Computed values

a-Te0.5Ge0.44Se0.06; r2SCAN+rVV10 (remark: a learned potential made the glass); density 5.46 g/cm³
hexagonal W3Se2S4 (P-6m2); r2SCAN+rVV10 and r2SCAN; mean longitudinal polar phonon 33 meV
triclinic C14H4S12 (P-1); HSE06+D3(BJ); computed smallest direct gap 2.034 eV
CaY2Po4 (P2/m); hybrid DFT (HSE06); computed least direct gap 0.95 eV; computed band gap with spin-orbit coupling 0.07 eV; computed least direct gap with spin-orbit coupling 0.07 eV
triclinic MgGa2Te3Se (P1); r2SCAN+rVV10 and r2SCAN (remark: signs depend on the cell's orientation); piezoelectric strain coefficient (d31) 0.5 pC/N; piezoelectric strain coefficient (d32) -0.2 pC/N; piezoelectric strain coefficient (d33) -0.4 pC/N; piezoelectric strain coefficient (d34) 0.9 pC/N; piezoelectric strain coefficient (d35) 0.8 pC/N; piezoelectric strain coefficient (d36) -5.4 pC/N
monoclinic TaW2MoP4 (C2); hybrid DFT (HSE06); density of states within about 0.2 eV of the Fermi level 0.441 states/eV per atom
Ce3Ru2Au2Si4 (Immm); DFT (r2SCAN); electrons per atom (filled shells, Au 5d) 9.5; band centre from the Fermi level (filled shells, Au 5d) -5.53 eV; electrons per atom (filled shells, Si 3p) 2.9; band centre from the Fermi level (filled shells, Si 3p) -3.18 eV
alpha-Ta3P; DFT (r2SCAN); field gradient Vzz (P) 2.52 ×10²¹ V/m²; field gradient's asymmetry (P) 0.31
tetragonal Hf2Ge2SeS (P4mm); N12; lowest optical phonon at the zone centre (negative if imaginary) 92.93 cm⁻¹
orthorhombic ferrous titanate (Cmcm); hybrid DFT (HSE06); computed least direct gap 2.51 eV
Y3Ga2Ge3 (I4cm); DFT (r2SCAN); electrons per atom (filled shells, Ge 4s) 1.3; band centre from the Fermi level (filled shells, Ge 4s) -8.38 eV; electrons per atom (filled shells, Ge 4p) 2.9; band centre from the Fermi level (filled shells, Ge 4p) -2.50 eV
tetragonal ScZr4 (I4/m); DFT (r2SCAN); states at the Fermi level 1.47 per eV per atom